We ran DFT-PBEsol on W₇Ti [Pm3̄, No. 200] and found that its unit cell volume (Z = 1) is 127.1 Å³ and its volume per atom is 15.89 Å³.
When Li5CuO4 [C2/m] is calculated with DFT-HSE06, the unit cell volume is 186.7 Å³, the number of formula units Z is 2 and the volume per atom is 9.335 Å³.
When Sc₃SnO [Pm3̄m, No. 221] is calculated with DFT-PBEsol, the volume of the unit cell is 84.76 Å³ and the number of formula units Z is 1.
When CdI3 [C2] is calculated with PET-MAD-S 1.6 (machine-learned potential), the unit cell volume (16 atoms) is 717.4 Å³.
We ran DFT-HSE06 on Na2C2O5 [Amm2] and found that its unit cell volume (Z = 2) is 220.3 Å³.
We ran DFT-r2SCAN on Ag2MoTe4O12 [C2/c] and found that its volume of the unit cell is 1131 Å³ and its number of atoms in the cell is 76.
We ran DFT-r2SCAN on Sr₂Ni₃IrAs₄ [P4̄m2, No. 115] and found that its volume of the conventional unit cell is 175.4 Å³, its number of formula units Z is 1 and its volume per atom is 17.54 Å³.
We ran DFT-r2SCAN on NaTlCeF₆ [P3̄1c, No. 163] and found that its unit-cell volume is 357.8 Å³ and its number of atoms in the cell is 18.
We ran r²SCAN+U+rVV10 on W₃Mo₂O₁₅ [R3c, No. 161] and found that its cell volume (hexagonal axes) is 1538 Å³ and its number of formula units Z is 6.
When Sc₄HfTaCo₆ [I4/mmm, No. 139] is calculated with DFT-HSE06, the volume of the conventional unit cell is 386.2 Å³ and the number of formula units Z is 2.
We ran DFT-PBEsol on orthorhombic GeS₂ [Fdd2, No. 43] and found that its conventional cell volume is 1876 Å³ and its number of atoms in the cell is 72.
We ran DFT (LDA) on Mg₃ZnSe₄ [Pm3̄m, No. 221] and found that its cell volume is 153.0 Å³ and its number of atoms in the cell is 8.
We ran DFT (LDA) on CdAu₃ [Pm3̄m, No. 221] and found that its cell volume V (4 atoms) is 68.52 Å³ and its volume per atom is 17.13 Å³.
When Au2Pb [Fd-3m] is calculated with DFT (LDA), the unit-cell volume is 495.0 Å³ and the number of formula units Z is 8.
We ran DFT-r2SCAN on SrCaCuS₃ [Cmcm, No. 63] and found that its unit cell volume is 543.1 Å³ and its number of formula units Z is 4.
When Mg₂HgP₂ [P3m1, No. 156] is calculated with DFT-PBEsol, the unit cell volume is 98.17 Å³ and the number of atoms in the cell is 5.
When α-Ag₃VO₄ is calculated with PBE0, the conventional cell volume is 490.6 Å³ and the number of atoms in the cell is 32.
When Zr4Zn2In5 [P2/m] is calculated with SOGGA11, the volume of the unit cell is 242.4 Å³, the number of atoms in the cell is 11 and the volume per atom is 22.03 Å³.
When ZnGeN₂ [I4̄2d, No. 122] is calculated with PET-OMat-S+D3(BJ) (machine-learned potential), the unit cell volume (16 atoms) is 183.2 Å³.
When YbPdPb [P6̄2m, No. 189] is calculated with DFT-r2SCAN, the volume of the conventional unit cell is 204.1 Å³ and the number of formula units Z is 3.
When C2H6Hg [P21/c] is calculated with r²SCAN+D3(BJ), the cell volume is 191.3 Å³ and the number of atoms in the cell is 18.
We ran DFT-PBE on FeSi-type OsSi [P213] and found that its unit cell volume is 110.1 Å³, its number of formula units Z is 4 and its volume per atom is 13.76 Å³.
We ran DFT-r2SCAN on Zr₅Au₃ [P4/mmm, No. 123] and found that its unit cell volume (8 atoms) is 166.2 Å³.
We ran DFT-r2SCAN on InSn4Te2 [R3m] and found that its unit cell volume (hexagonal axes, Z = 6) is 1491 Å³.
We ran r²SCAN+D4 on chalcocyanite (CuSO₄) and found that its cell volume (24 atoms) is 268.6 Å³.
When GaAlBi2 [P3m1] is calculated with DFT-PBEsol, the volume of the conventional unit cell is 127.5 Å³, the number of atoms in the cell is 4 and the volume per atom is 31.86 Å³.
We ran r²SCAN+rVV10 on HfTa2O7 [C2/c] and found that its cell volume (Z = 4) is 461.6 Å³ and its volume per atom is 11.54 Å³.
When Hf3Ti3Mo2WCu3 [Imm2] is calculated with DFT-HSE06, the unit cell volume (24 atoms) is 390.4 Å³.
When Ru₂As₃Bi [Pm, No. 6] is calculated with DFT-r2SCAN, the unit cell volume is 112.1 Å³ and the number of atoms in the cell is 6.
When rock-salt VN [Fm-3m] is calculated with MS2, the unit cell volume (Z = 4) is 69.53 Å³ and the volume per atom is 8.691 Å³.
We ran DFT-r2SCAN on Tl₃AsSe₃ [R3m, No. 160] and found that its conventional cell volume (hexagonal axes) is 632.6 Å³ and its number of formula units Z is 3.
When LiSbO2 [P4/nmm] is calculated with PET-OMat-S (machine-learned potential), the volume of the conventional unit cell is 112.4 Å³ and the number of formula units Z is 2.